DFT results

Formula	Space group	Functional	Result
Fr2OsO3	P6_3/mmc	hybrid DFT (HSE06)	calculated least direct gap 3.20 eV
Al4SnTe7	Pmn21	r²SCAN+rVV10	calculated least direct gap 1.79 eV; calculated band gap with spin-orbit coupling 1.68 eV
Ca3Ag6As4S12	R3	hybrid DFT (HSE06)	calculated least direct gap 3.37 eV
BaB2O4	Aea2	hybrid DFT (HSE06)	calculated least direct gap 6.67 eV